Calculated properties

KLi2AsS4 [#121]; DFT-HSE06; lowest ω_opt(Γ) (< 0 if imaginary): 85.58 cm-1
Fe2Pd3Au [P4/mmm]; EAM (force field); lowest ω_opt(Γ) (< 0 if imaginary): 65.65 cm-1
ZrPt4Sn [F-43m]; MACE-MPA-0 (machine-learned potential); lowest ω_opt(Γ) (< 0 if imaginary): -64.59 cm-1
InAl3Sb2As2 [Cm], +1.6% biaxial strain in the (010) plane; DFT-PBEsol; lowest ω_opt(Γ) (< 0 if imaginary): 37.76 cm-1
L12 TaCo3, +1.5% biaxial strain in the (001) plane, other dimensions held; DFT-HSE06; lowest ω_opt(Γ) (< 0 if imaginary): 167.2 cm-1
Hg4MnSe2Te3 [#44]; PET-OMat-S (machine-learned potential) (remark: not the ground state); lowest ω_opt(Γ) (< 0 if imaginary): 19.08 cm-1
Ta2V3Mn [#166], on the lattice of Zr2V3Mn; DFT-r2SCAN; lowest ω_opt(Γ) (< 0 if imaginary): 127.7 cm-1
Co2GaGe2 [P-3m1]; DFT-PBEsol; lowest ω_opt(Γ) (< 0 if imaginary): 139.5 cm-1